Computed values

Within r2SCAN+U, CaV₄O₆ (P2₁/m) is found to have a magnetic moment of 0.00 μB/formula unit.
NaTa₂N₃ (R3m) was studied in r2SCAN meta-GGA, where its magnetic moment equals 0.00 μB/formula unit.